Calculations on monoclinic lithium stannate with r2SCAN yield a calculated direct band gap of 4.26 eV and a calculated band gap with SOC of 4.12 eV.